Simulation summary

Calculations on Ca2In8Ni (001) (space group P4/mmm, no. 123) with DFT-r2SCAN (remark: on the CaIn side of (001), S nearest to Ca, H to In) yield an Ea(H2S* dissociation, r2SCAN) of 0.23 eV and a DFT-r2SCAN transition-state energy for bond cleavage in H2S of -0.242 eV. Calculations on NdMnAsO (space group P4/nmm) with DFT-r2SCAN yield an As NQCC (absolute value) of 27.3 MHz and a maximum arsenic nuclear quadrupole resonance (NQR) frequency of 13.6 MHz. With DFT-HSE06, we obtain for Ag2CdS3SeSi (110) (space group Cm, no. 8) (top layer half a plane of Se, then Cd, from the bulk band edges) a VBM depth below vacuum of 5.90 eV. With CHGNet 0.3.0 (machine-learned potential), we obtain for A15 PtV3 (space group Pm-3n, no. 223) (+1.5% axial strain along [110] at fixed cross-section) a min. optical phonon freq. at Γ (imag. as negative) of 22.25 cm-1. With r2SCAN with HSE06 band edges, we obtain for the S_{F} defect in BBaF2GaO3 (space group P63/m, no. 176) (remark: further charges may be stable) a (1+/3+) thermodynamic transition level above the valence band edge of 1.48 eV, a (1+/3+) thermodynamic transition level below the conduction band edge of 5.73 eV, a (0/1+) thermodynamic transition level above the valence band edge of 2.17 eV, a (0/1+) thermodynamic transition level below the conduction band edge of 5.04 eV, a (1-/0) thermodynamic transition level above the valence band edge of 3.09 eV and a (1-/0) thermodynamic transition level below the conduction band edge of 4.12 eV. With r2SCAN with HSE06 band edges, we obtain for the Al_{i} defect in B-O5Ta2 (space group C2/c, no. 15) (remark: further charges may be stable) a (2+/3+) thermodynamic transition level above the valence band edge of 3.98 eV and a (2+/3+) thermodynamic transition level below the conduction band edge of 0.71 eV. With DFT-r2SCAN, we obtain for CsBaSbF6 (space group P3) a bandgap (r2SCAN, SOC not included) of 5.49 eV. With r2SCAN+U, we obtain for AmCe3O16V4 (space group P-4m2, no. 115) a magnitude of ms(Ce) with SOC of 0.89 Bohr magnetons, a magnitude of ms(Am) with SOC of 5.35 Bohr magnetons and a total spin magnetic moment with spin-orbit coupling of 8.80 μB per formula unit.